First-principles data

compound; symmetry; theory; result
monoclinic Ga5Pt2La4; P2/m; DFT-r2SCAN; "5d-projected local density of states at the Fermi level per eV per lanthanum atom 0.78; 4f-projected local density of states at the Fermi level per eV per lanthanum atom 0.11; 5d-projected local density of states at the Fermi level per eV per platinum atom 0.16; 4s-projected local density of states at the Fermi level per eV per gallium atom 0.036; 4p-projected local density of states at the Fermi level per eV per gallium atom 0.53"
Ba2Zr2O5; P4/mmm; DFT-r2SCAN; "average Bader volume of Ba 23.7 Å^3; average Bader volume of Zr 14.8 Å^3; average Bader volume of O 14.0 Å^3"